{"formula": "Si₂TiW", "sg": "Pmn2₁, no. 31", "xc": "MACE-MPA-0 (machine-learned potential)", "remark": "doubtful: it relaxed to a cell whose proportions differ from the given one's by over 8%", "unit cell volume (Z = 2) [Å³]": 114.9}
{"formula": "Bi₂OTa₂", "sg": "P2₁, no. 4", "xc": "r²SCAN+rVV10", "unit cell volume [Å³]": 1841, "number of atoms in the cell": 80, "volume per atom [Å³]": 23.01}
{"formula": "CaPbZr2O6", "sg": "Pmm2", "xc": "DFT (PBEsol)", "unit cell volume [Å³]": 142.0, "number of formula units Z": 1}
{"formula": "Er₂In₂S", "sg": "R3̄m, no. 166", "xc": "r2SCAN meta-GGA", "unit-cell volume (hexagonal axes) [Å³]": 402.6, "number of atoms in the cell": 15}